DFT results

| Crystal | Symmetry | Case | Functional | Remark | Result |
|---|---|---|---|---|---|
| BaSrGaGeN | P21/m | electrons | HSE06 + SOC | - | maximum S²σ/τ at 300 K 7.6 ×10¹⁰ W/(m K² s); maximum S²σ/τ at 600 K 20 ×10¹⁰ W/(m K² s); maximum S²σ/τ at 900 K 33 ×10¹⁰ W/(m K² s) |
| Mo5Nb | Cmmm | - | r²SCAN | - | λ 0.31; share of the total EPC constant due to the three lowest-frequency phonon branches 17 %; SC transition temperature (Tc) 0.00 K; superconducting critical temperature T_c (anisotropic calculation) 0.00 K; Sommerfeld constant γ including the electron-phonon factor (1 + λ) 9.1 mJ/(K² mol of formula units); D(E_F) including both spins 0.49 per eV per atom |
| AsInTe3 | R3m | - | optB86b-vdW | - | energy cost of exfoliation per unit area (ΔE_exf) 25.5 meV/Å² |
| amorphous GeAsTe (atomic ratio Ge:As:Te = 22:27:51) | - | - | r2SCAN+rVV10 | a learned potential made the glass | mass density ρ_m 5.319 g/cc; modulus of elasticity 23.809 GPa; mean coordination number 2.737; mean bond length 2.615 Å; energy of formation from the elements 0.077 eV/atom |
| LiPaSe3 | C2/c | - | r2SCAN+rVV10 | - | ⟨V_Bader⟩(Li) 4.1 Å^3; ⟨V_Bader⟩(Pa) 19.8 Å^3; ⟨V_Bader⟩(Se) 37.2 Å^3 |
| amorphous Si3N4 | - | interstitial Mg | HSE06 | this method failed its lab check in oxides; a learned potential made the glass; the carrier often lies away from the defect | std. dev. of the +2/+1 charge transition level (above VBM, over sites) 0.36 eV; std. dev. of the +1/0 charge transition level (above VBM, over sites) 0.50 eV; std. dev. of the +2/0 charge transition level (above VBM, over sites) 0.19 eV |
| PdGa2 | I4/mcm | - | GGA-PBEsol | - | lowest zone-center optical phonon frequency (negative if imaginary) 64.39 cm⁻¹ |
| F6MoSn | C2/m | - | r2SCAN+U | has imaginary modes | min. phonon freq. (imag. as negative) -83 cm⁻¹; ω_max 621 cm⁻¹; highest LO phonon frequency at Γ 620 cm⁻¹ |
| Co3FeLi3O8 | C2/m | - | r2SCAN+U | - | main component V_zz of the EFG tensor at Fe 17.6 ×10²¹ V/m²; EFG asymmetry parameter η at the Fe site 0.27 |
| In2Bi | P63/mmc | (11-20) surface | GGA-PBEsol | - | surface energy per unit area 0.37 J/m² |
| Cu2Si | Cmcm | - | GGA-PBEsol | - | lowest zone-center optical phonon frequency (negative if imaginary) 47.45 cm⁻¹; λ 0.249; electron mean free path λ (300 K) 17.76 nm |
| BaCu2InSe4 | I-42m | - | r2SCAN+rVV10 | - | DOS at the Fermi level 0.48 per eV per atom |